Computed values

Q: What does PBEsol+U give for tetragonal Au2MgSiS4 (I-42m, No. 121)?
A: The unit cell volume (Z = 2) is 332.9 Å³ and the volume per atom is 20.81 Å³.

Task: estimate the MS-B86bl result for tetragonal Ag3PdSc4 (P4/mmm, No. 123).
Answer: unit cell volume 157.0 Å³, number of atoms in the cell 8 and volume per atom 19.63 Å³

Task: estimate the PET-OMAD-S (machine-learned potential) result for monoclinic Zn3BeSeTe3 (Cm, No. 8).
Answer: unit cell volume (Z = 2) 401.1 Å³

Q: What does SevenNet-0 (machine-learned potential) give for Mg4SnSe3Te2 (Cm)?
A: The unit cell volume (Z = 2) is 490.4 Å³.